Computed values

We ran r2SCAN on Ag2AlBO4 [Pca21] and found that its conventional cell volume (Z = 8) is 698.9 Å³ and its volume per atom is 10.92 Å³.
When La5O9Y [P3m1, no. 156] is calculated with PBE, the conventional cell volume is 242.0 Å³ and the number of formula units Z is 1.
We ran PET-OMat-S (machine-learned potential) on half-Heusler LuNiSb [F-43m] and found that its conventional cell volume is 244.8 Å³ and its number of atoms in the cell is 12.
We ran r2SCAN on Y8C4Bi [C2/m] and found that its conventional cell volume is 578.1 Å³ and its number of formula units Z is 2.
We ran r2SCAN on Pt2SnU [P63/mmc, no. 194] (remark: doubtful) and found that its conventional cell volume (Z = 2) is 175.8 Å³.
When CsK2P [Fm-3m, no. 225] is calculated with AFQMC, the conventional cell volume (16 atoms) is 523.7 Å³.
We ran PBEsol on HfRe [Fd-3m] and found that its conventional cell volume is 268.3 Å³, its number of formula units Z is 8 and its volume per atom is 16.77 Å³.
When Bi12MoSSb11Te35 [P1, no. 1] is calculated with r2SCAN+rVV10, the conventional cell volume is 2012 Å³, the number of atoms in the cell is 60 and the volume per atom is 33.53 Å³.
We ran r2SCAN on Y2PtCuGa4 [Amm2] and found that its conventional cell volume (Z = 2) is 286.4 Å³.
When Cu4Fe2GeS8Si [Pm, no. 6] is calculated with PBEsol, the conventional cell volume is 281.0 Å³ and the number of formula units Z is 1.
When Zr2AlAsTe2 [P-4m2] is calculated with PET-OMat-S (machine-learned potential) (remark: doubtful: it relaxed to a cell whose proportions differ from the given one's by over 8%), the conventional cell volume (6 atoms) is 132.2 Å³ and the volume per atom is 22.03 Å³.
When CdI2-type HfSe2 is calculated with PET-OMat-S+D3(BJ) (machine-learned potential), the conventional cell volume (Z = 1) is 72.81 Å³.